| Compound | Space group | Case | Theory | Result |
|---|---|---|---|---|
| BaPdAs | P-6m2 | - | HSE06 hybrid DFT | lowest ω_opt(Γ) (< 0 if imaginary) 85.09 cm^-1 |
| MoMn4C2 (11-1) surface | No. 4 | - | r2SCAN meta-GGA | E_surf 2.11 J/m^2 |
| Sc4Ni2CuAg | No. 166 | - | r2SCAN meta-GGA | reflectance dip wavelength 400 nm; reflectance at the local minimum of the reflection spectrum 35 % |
| NiAgIn | No. 63 | - | r2SCAN meta-GGA | elastic stiffness constant C44 31.2 GPa; elastic stiffness constant C55 58.8 GPa; elastic stiffness constant C66 32.0 GPa |
| ErMn4Fe2Sn6 | Cmm2 | - | r2SCAN meta-GGA | formation energy per atom -0.15 eV atom⁻¹ |
| NiCu2 | No. 164 | uniaxial ε_[11-20] = +2.25%, ε_⊥ = 0 | MEAM (force field) | lowest ω_opt(Γ) (< 0 if imaginary) 99.94 cm^-1 |
| TlAgInBr5 | C2/c | - | r2SCAN+rVV10 | In quadrupolar coupling constant C_Q (absolute value) 55.8 MHz; maximum indium nuclear quadrupole resonance (NQR) frequency 9.26 MHz |
| WMn3Pt12 | P4/mmm | - | r2SCAN meta-GGA | μ_0M_s 0.70 T; P(E_F) 15 % |